Computed values

Ba$_2$BiSbZn (Cmc2$_1$, No. 36) | r²SCAN+SOC (remark: The undoped crystal's own electrons and holes change the coefficient by 10 μV/K or more up to 10¹⁸ per cm³ at 300 K, up to 10¹⁹ at 600 K and up to 10¹⁹ at 900 K, and the second set's often at heavier doping and lower temperature too. Those values, of which some even have their sign reversed, hang on the gap, and on giving electrons and holes the same relaxation time. r2SCAN usually makes a gap too narrow. HSE06 gives these bands a gap of 0.25 eV) | a-axis electrical conductivity per relaxation time σ/τ of the undoped material at 300 K: 0.046 ×10¹⁸ per Ω m s | a-axis electrical conductivity per relaxation time σ/τ of the undoped material at 600 K: 0.48 ×10¹⁸ per Ω m s | a-axis electrical conductivity per relaxation time σ/τ of the undoped material at 900 K: 1.6 ×10¹⁸ per Ω m s | undoped conductivity σ along lattice vector b divided by scattering time τ at 600 K: 0.44 ×10¹⁸ per Ω m s | undoped conductivity σ along lattice vector b divided by scattering time τ at 900 K: 1.1 ×10¹⁸ per Ω m s
CoV$_5$ (Cmmm, No. 65) | r²SCAN | density: 6.913 g/cm³ | mean nearest-neighbour distance: 2.496 Å | length of lattice vector a: 4.190 Å | b: 12.26 Å | cell parameter along the c axis: 2.935 Å | average distance from the Co site to its 14 nearest neighbors: 2.695 Å
ordered Mg$_{0.5}$Hg$_{0.25}$Cd$_{0.25}$Se (I$\bar{4}$2m, No. 121) | GW (G0W0@r²SCAN) | calculated bandgap energy: 2.38 eV
C$_5$WZr$_4$ (C2/m, No. 12) | r²SCAN | net spin moment: 0.00 μB per atom